Q: What does r2SCAN+U give for Ba3MnTa2O9 [P-3m1] (at 300 K)?
A: The phonon frequency below which 50% of the heat is carried for a grain size of 100 nm is 91 1/cm and the phonon frequency below which 90% of the heat is carried for a grain size of 100 nm is 329 1/cm.

Task: estimate the r2SCAN result for RhSn2 on 6H-SiC (0001).
Answer: γ_int 1.41 J m-2

Q: What does r2SCAN give for ordered Cd0.8Zn0.2F2 [No. 166]?
A: The hole effective mass mh* in the (001) plane is 6.6 m0.

Task: estimate the HSE06 result for interstitial K in K2LiAlH6 [No. 166].
Answer: (+1/0) CTL above the VBM 3.59 eV and (+1/0) CTL below the CBM 0.10 eV

Task: estimate the mBEEF result for Sc3BiO7 [Cmcm] (remark: doubtful: it includes the strain energy of another functional's geometry).
Answer: ΔHf -2.83 eV/atom

Task: estimate the r2SCAN result for IrZn2 [No. 63].
Answer: Ir-5d N(EF) per eV per Ir atom 0.27 and Zn-3d N(EF) per eV per Zn atom 0.009

Q: What does r2SCAN give for F incorporated on the O site in a-Si33.33O66.67 (mean over sites) (remark: the same calculation in HSE06 failed its lab check; a learned potential made the glass)?
A: The (+1/0) CTL above the VBM is 3.79 eV, the (0/−1) CTL above the VBM is 4.26 eV and the (+1/−1) CTL above the VBM is 4.03 eV.

Q: What does HSE06 give for CrPt3 [No. 194]?
A: The computed bandgap energy is 0.00 eV.